Simulation summary

## cotunnite-type barium hydride
PBE results
unit cell volume (12 atoms): 225.4 Å³

## Hf4N5 in I4/m, #87
r2SCAN results
unit cell volume: 225.9 Å³
number of atoms in the cell: 18
volume per atom: 12.55 Å³

## copper(II) selenide in P42/mmc, #131
LDA results
volume of the conventional unit cell (Z = 2): 80.47 Å³

## AlMgPtRu in F-43m, #216
r2SCAN results
cell volume (Z = 4): 225.8 Å³
volume per atom: 14.11 Å³

## V11Rh in Immm
r2SCAN results
unit cell volume (24 atoms): 316.8 Å³
volume per atom: 13.20 Å³

## Cl6CoK2Pd in P21/c, #14
r2SCAN+U+rVV10 results
unit cell volume: 460.2 Å³
number of atoms in the cell: 20

## Hf2Se4TaTe2 in P3m1, #156
r2SCAN+rVV10 results
conventional cell volume: 233.5 Å³
number of formula units Z: 1

## BaAu2SnS4 in C2221
HSEsol results
volume of the conventional unit cell: 801.6 Å³
number of atoms in the cell: 32

## C4HfNZr7 in R3m, #160
MACE-MPA-0 (machine-learned potential) results
volume of the conventional unit cell (hexagonal axes, Z = 3): 610.9 Å³
volume per atom: 15.66 Å³

## PtRb2Si2 in P-3m1, #164
r2SCAN results
unit cell volume (5 atoms): 203.8 Å³

## Zn3Al2Te6 in C2
HSEsol results
volume of the unit cell (Z = 2): 641.5 Å³

## Cu2GaIr in P4/mmm, #123
r2SCAN results
unit cell volume (Z = 1): 51.16 Å³